film of Fm-3m NaBr(100) on P42/mnm TiO2(100) by r²SCAN+rVV10 with HSE06 band edges -> valence-band offset (NaBr minus TiO2) 1.73 eV, conduction-band offset (NaBr minus TiO2) 3.69 eV
A15 Cr3Ge by r²SCAN -> Cr phonon band center 221 1/cm, Ge phonon band center 194 1/cm
FeTiHf (Imma) by r²SCAN -> elastic modulus c11 255 GPa, elastic modulus c12 73.7 GPa, elastic modulus c13 69.1 GPa, elastic modulus c22 192 GPa, elastic modulus c23 108 GPa, elastic modulus c33 163 GPa
Sr2PtGe2 (C2/m) by r²SCAN -> imaginary part of the interband dielectric function at 0.5 eV 44, imaginary part of the interband dielectric function at 0.75 eV 30, imaginary part of the interband dielectric function at 1 eV 17, imaginary part of the interband dielectric function at 1.25 eV 16, imaginary part of the interband dielectric function at 1.5 eV 11, imaginary part of the interband dielectric function at 2 eV 13
Sr3Ga3SbSi2O14 (P321), O vacancy, site 6g at 0.09 0.22 0.77 by r²SCAN with HSE06 band edges (remark: further charges may be stable; From another starting structure this defect rearranged the whole cell, so a lower form exists, its energies are upper limits, and its levels may be wrong) -> 300 K emission peak width (FWHM) for capture of a VBM hole by the +1 charge state 0.74 eV
skutterudite IrSb3, p-type conduction by HSE06 + spin-orbit coupling -> maximum power factor divided by relaxation time at 900 K with a Seebeck coefficient magnitude of at least 100 μV/K 6.5 ×10¹⁰ W/(m K² s)
Sn4C2TeSe (P-6m2), at 3 GPa by LDA -> average volume per atom 19 Å³/atom
amorphous TeO2, S_O center by HSE06 (remark: this method failed its lab check; a learned potential made the glass) -> standard deviation of the thermodynamic transition level ε(+2/+1) with respect to the VBM, over sites 0.36 eV, standard deviation of the thermodynamic transition level ε(+1/0) with respect to the VBM, over sites 0.16 eV, standard deviation of the thermodynamic transition level ε(0/-1) with respect to the VBM, over sites 0.21 eV, standard deviation of the thermodynamic transition level ε(+2/0) with respect to the VBM, over sites 0.23 eV
Al5Rh3 (P-6m2) by rSCAN -> E_form -0.6 eV per atom
In2AuPd (Fm-3m) by r²SCAN -> calculated density 11.84 g/cc, energy relative to the most stable decomposition products 106 meV atom⁻¹, cohesive energy Ec 3.39 eV per atom, electronic DOS g(EF) 0.23 per eV per atom
Zn2STe (R3m), biaxial ε∥ = +1%, (10-10) plane by PBEsol -> calculated minimum direct band gap 0.146 eV
V2NbFrO8 (P-3m1) by r²SCAN+U -> Fr phonon band center 41 1/cm, Nb phonon band center 232 1/cm, V phonon band center 423 1/cm, O phonon band center 405 1/cm
AlCu4La (Cmmm) by r²SCAN -> elastic modulus c11 149 GPa, elastic modulus c12 69.6 GPa, elastic modulus c13 81.3 GPa, elastic modulus c22 164 GPa, elastic modulus c23 79.7 GPa, elastic modulus c33 161 GPa
NbZrSr2O6 (P4/mmm) by r²SCAN -> electron occupation of the 4d subshell per zirconium atom 1.9, barycentre of the filled part of the Zr 4d band referenced to the Fermi energy -6.57 eV, electron occupation of the 4d subshell per niobium atom 2.9, barycentre of the filled part of the Nb 4d band referenced to the Fermi energy -5.66 eV, electron occupation of the 2p subshell per oxygen atom 5.1, barycentre of the filled part of the O 2p band referenced to the Fermi energy -5.71 eV
ZnNiLa2 (Amm2), at 1.5 GPa by PBEsol -> lowest optical phonon frequency at Γ (imaginary shown as negative) 52.76 1/cm
beta-PbF2, p-type conduction by HSE06 + spin-orbit coupling -> Seebeck coefficient S at T = 900 K and doping concentration 1e+18 cm⁻³ 922 uV/K, Seebeck coefficient S at T = 900 K and doping concentration 1e+19 cm⁻³ 724 uV/K, Seebeck coefficient S at T = 900 K and doping concentration 1e+20 cm⁻³ 526 uV/K, Seebeck coefficient S at T = 900 K and doping concentration 1e+21 cm⁻³ 326 uV/K
ZnRh2Si (P4/mmm) by MS-PBEl -> E_form -0.7 eV per atom
HgIn2S4 (Fd-3m) by G0W0@r²SCAN (with r²SCAN's spin-orbit coupling added) -> calculated lowest direct G₀W₀ quasiparticle gap including SOC 1.81 eV, smallest vertical gap minus band gap by single-shot GW including spin-orbit effects 0.24 eV
GaSiO3 (P-31m) by the Bethe-Salpeter equation for an X-ray absorption spectrum (on r²SCAN's bands) -> σ_abs at the first O K-edge XAS peak (BSE) 0.98 Mb
BiGa4As3 (Amm2) by r²SCAN+rVV10 -> elastic compliance constant s11 at T = 0 K 9.88 1/TPa, elastic compliance constant s22 at T = 0 K 9.83 1/TPa, elastic compliance constant s33 at T = 0 K 13.9 1/TPa, elastic compliance constant s12 at T = 0 K -0.25 1/TPa, elastic compliance constant s13 at T = 0 K -4.29 1/TPa, elastic compliance constant s23 at T = 0 K -4.33 1/TPa
W4Na2O13 (C2/m) by r²SCAN + spin-orbit coupling -> undoped Seebeck coefficient at 900 K in the density-of-states scattering model -899 uV/K
InPO3 (P-421c) by HSE06 -> calculated bandgap energy 2.9 eV
C9H7ClN2O2 (P-1) by r²SCAN+rVV10 shifted to the HSE06 gap -> n(0) 1.88, electronic dielectric constant 3.53, real refractive index (589 nm) 2.05, Δn (long-wavelength limit) 0.448, Δn(589 nm) 0.741, direct absorption onset at α = 1 μm⁻¹ 2.55 eV
hexagonal Sc3In (P63/mmc) by PBEsol -> current-weighted electron mean free path at 300 K 5.7 nm, current spin polarization (majority spin positive) -43 %